Within r2SCAN meta-GGA, Au2ZrSn (I4/mmm) is found to have a heat of formation of -0.41 eV per atom. Within r2SCAN+rVV10 shifted to the HSE06 gap, CsC4O3SF9 (P21) is found to have an E_onset (direct absorption, α = 1/μm) of 7.83 eV, a calculated absorption onset relative to the band gap of 0.25 eV, an E_onset (direct absorption, α = 10/μm) of 8.21 eV, a coefficient of direct absorption for 589 nm light of 0.00 per μm and an ideal solar cell efficiency for a 0.5 μm thick absorber with direct absorption only of 0.0 %. Within r2SCAN with spin–orbit coupling, conduction electrons in ZnSr2O3 (Pnma) is found to have a Seebeck coefficient at 300 K and a carrier concentration of 1e+18 cm⁻³ of -358 μV K⁻¹, a Seebeck coefficient at 300 K and a carrier concentration of 1e+19 cm⁻³ of -172 μV K⁻¹ and a Seebeck coefficient at 300 K and a carrier concentration of 1e+20 cm⁻³ of -51 μV K⁻¹. Mn5B3 (I4/mcm) was studied in r2SCAN meta-GGA, where its heat of formation equals -0.31 eV per atom. Within r2SCAN meta-GGA, Al11Co4 (P-1) is found to have an unscreened plasma energy of the conduction electrons of 3.23 eV, a smallest eigenvalue of the unscreened plasma frequency tensor of 2.53 eV, a position of the lowest plasmon resonance of 18.55 eV, a total solar absorptance of an opaque surface of 46 %, a visible light transmittance of a 10 nm film of 21 % and a spectral width of the indefinite-permittivity range of 0.00 eV. Within DFT-LDA, SnPb4S4Se (Cm) (remark: doubtful: the gap is so narrow that the bands may be inverted) is found to have a hole effective mass (harmonic mean over directions) of 0.123 m_0. A C dopant on an O site (CO) in α-Sr3P2O8 (Wyckoff position 6c at (0, 0, 0.33), growth conditions giving the defect its lowest formation energy) was studied in r2SCAN with HSE06 band edges (remark: further charges may be stable), where its ΔH_f (E_F = E_VBM + E_g/2) equals 3.89 eV. C28H28N2Ni2O14 (P-1) was studied in r2SCAN+rVV10 shifted to the HSE06 gap, where its E_onset (direct absorption, α = 1/μm) equals 3.61 eV, its calculated absorption onset relative to the band gap equals 0.00 eV, its E_onset (direct absorption, α = 10/μm) equals 3.72 eV, its coefficient of direct absorption for 589 nm light equals 0.00 per μm and its ideal solar cell efficiency for a 0.5 μm thick absorber with direct absorption only equals 0.8 %. Within r2SCAN meta-GGA, Cu5Pd2Si (Pbam) is found to have an average QTAIM charge of Pd of -0.56 e, an average QTAIM charge of Cu of 0.10 e and an average QTAIM charge of Si of 0.63 e. PbMgPrLa (F-43m) was studied in r2SCAN meta-GGA, where its average volume per atom equals 30.8 Å³ per atom. Within r2SCAN meta-GGA, the (010) surface of TiWB2 (Pmc21) (9.0 Å film) is found to have an average nearest-neighbor distance ⟨d_NN⟩ of 2.042 Å, a vertical distance between the film's topmost and bottommost nuclei of 7.632 Å and a separation of the closest pair of atoms of 1.760 Å. Within r2SCAN meta-GGA, PtSc6Te2 (P-62m) is found to have a total spin moment M_spin with spin–orbit coupling (SOC) of 0.74 μB per formula unit.